Computed values

Crystal; Symmetry; Theory; Result
In2Al2BP5; Cm; DFT-r2SCAN; "volume of the conventional unit cell 405.9 Å³; number of atoms in the cell 20"
Pb2Zn2SSe3; Pm; MACE-MPA-0 (machine-learned potential); "unit cell volume 199.0 Å³; number of formula units Z 1"
ordered Hg0.25Cd0.75Te; Pmm2; DFT-PBEsol; "volume of the conventional unit cell 274.0 Å³; number of atoms in the cell 8"
GeTiO3; P4mm; r2SCAN+SOC; "unit cell volume 62.80 Å³; number of atoms in the cell 5"